{"formula": "La3N2Br3", "sg": "Cmcm", "xc": "r²SCAN+rVV10", "a-axis electron effective mass [m₀]": 0.54, "effective electron mass in the b direction [m₀]": 2.0, "electron effective mass along c [m₀]": 4.2}